First-principles data

Compound	Space group	Theory	Result
AlB2-type HfB2	P6/mmm	PBEsol	cell volume V 29.29 Å³; number of atoms in the cell 3
N16Pa15W	Im-3m, No. 229	r²SCAN	unit cell volume 942.7 Å³; number of atoms in the cell 64